First-principles data

When TlInPd2F6 (space group Fm-3m, No. 225) is calculated with SCAN (remark: doubtful: it includes the strain energy of another functional's geometry), the alloy formation enthalpy from the Pm-3m parent compounds TlPdF3 and InPdF3 is -0.149 meV/atom.